Computed values

crystal; space group; theory; V_zz(Ti) [×10²¹ V/m²]; Ti-site field-gradient asymmetry parameter; Ti quadrupolar coupling constant C_Q (absolute value) [MHz]; position of the highest-frequency peak in the titanium NQR spectrum [MHz]; V_zz(Sb) [×10²¹ V/m²]; Sb-site field-gradient asymmetry parameter
Ni₉Ti₂Sb; P4/mmm; r2SCAN; 0.06; 0.00; 0.356; 0.076; 4.67; 0.00